First-principles data

r2SCAN with spin–orbit coupling gives Ba2SrSnN (P4/mmm) an orbital moments (spins along c, Ba) of 0.002 μB and an orbital moments (spins along a, N) of 0.000 μB.

r²SCAN gives IrMgSn (No. 216) a states at the Fermi level of 0.49 per eV per atom.

PBEsol gives CdSnZn (No. 186) a resistivity times mean free path, ρλ (along c) of 10.94 10⁻¹⁶ Ω m².

r²SCAN predicts that Fe₂Rh₃Zn (No. 123) has a site moments (Fe) of 3.46 μB.

r²SCAN predicts that CrNb₂Ru (No. 225) has a reflectance (450 nm) of 61 %, a reflectance (550 nm) of 64 %, a reflectance (633 nm) of 69 % and a reflectance (650 nm) of 70 %.

r²SCAN gives EuAl (Pmmn) a mean Bader basin volume (Eu) of 24.8 Å³ and a mean Bader basin volume (Al) of 29.1 Å³.

r²SCAN predicts that La₆NPd₂ (No. 14) has a formation energy of -0.72 eV/atom.

r²SCAN gives the (101) surface of LaAgOS (P4/nmm) (ending in La over AgO) a surface energy of 0.87 J/m2.